DFT results

[MACE-MPA-0 (machine-learned potential)] Pd4Ag5Sn3 (P3m1): volume of the conventional unit cell (Z = 1) = 216.1 Å³, volume per atom = 18.01 Å³
[r2SCAN+rVV10] PdBr2 (C2/c): volume of the conventional unit cell = 321.6 Å³, number of formula units Z = 4
[r2SCAN] Ir3Be2 (I4/mmm): volume of the conventional unit cell = 118.3 Å³, number of atoms in the cell = 10
[PBEsol] RuNiCu3Al5 (P4mm): volume of the conventional unit cell (Z = 1) = 127.3 Å³
[r2SCAN] ZnLuAlTe4 (I-4): volume of the conventional unit cell (Z = 2) = 488.7 Å³
[PBEsol] CuTlSe2 (I-42d): volume of the conventional unit cell = 402.7 Å³, number of formula units Z = 4
[r2SCAN+rVV10] LaVO4 (I4_1/a): volume of the conventional unit cell (Z = 4) = 319.7 Å³
[r2SCAN] Fr2YbF4 (I4/mmm): volume of the conventional unit cell = 325.1 Å³, number of formula units Z = 2, volume per atom = 23.22 Å³